TaW5 (Cmmm), -2.4% [001] uniaxial strain; r²SCAN+D3(BJ); volume 15.9 Å³ per atom
Y5GaSi2 (I4/mcm); r²SCAN; electrons outside the atoms per formula unit 0.07
Y2ScCu2 (P4/mbm); r²SCAN; field gradient Vzz (Y) 2.25 ×10²¹ V/m²; field gradient's asymmetry (Y) 0.81; field gradient Vzz (Sc) 1.27 ×10²¹ V/m²; field gradient's asymmetry (Sc) 0.00; quadrupole coupling size (Sc) 6.77 MHz; highest NQR line (Sc) 1.45 MHz
SrPdGa3 (Cmcm), (101) surface; r²SCAN; work function 3.79 eV
Ni3Pt2 (I4/mmm); r²SCAN; absorption of a small sphere in water (400 to 700 nm) 14 μm²/μm³; absorption of a small sphere in water (700 to 1350 nm) 2.7 μm²/μm³
Ra2MnGe2O7 (P-42_1m); r²SCAN+U; formation energy -2.46 eV per atom
Zn2Hf(CN2)N2 (P-3m1); r²SCAN; formation energy -0.56 eV per atom
TiGaSi (Cmcm); r²SCAN; bulk modulus 126 GPa
Zr3CoSi3 (C2/m); r²SCAN; lattice constant a 9.953 Å; lattice constant b 3.841 Å; lattice constant c 12.82 Å
Hf3Ni12Ga (P4/mmm); r²SCAN; magnetic moment 0.02 μB per atom
GeAsTe (Pnna), evaluated at temperature T = 600 K; r²SCAN+rVV10; lattice thermal conductivity within one 100 nm grain (a) 1.2 W/(m K); lattice thermal conductivity within one 100 nm grain (b) 1.1 W/(m K); lattice thermal conductivity within one 100 nm grain (c) 0.23 W/(m K)
SrIrO4 (C2/c), (111) surface, terminated by O over O and O; r²SCAN; outer atoms move out from slab middle (O) -0.12 Å
Rh4Cu5 (I4/mmm); HISS; density of states within about 0.4 eV of the Fermi level 0.552 states/eV per atom
Li7TaO6 (R3); r²SCAN; energy above hull 35 meV/atom; cohesive energy 4.95 eV/atom; density 4.22 g/cm³; formation energy with spin-orbit coupling -2.376 eV/atom
germanium-I, In_Ge–F_i pair; HSE06; metastable transition level above valence band (-1/-2) 0.19 eV; metastable transition level below conduction band (-1/-2) 0.56 eV
ZrTe2O8 (C2/c); HSE06; calculated least direct gap 4.37 eV; calculated band gap with spin-orbit coupling 4.38 eV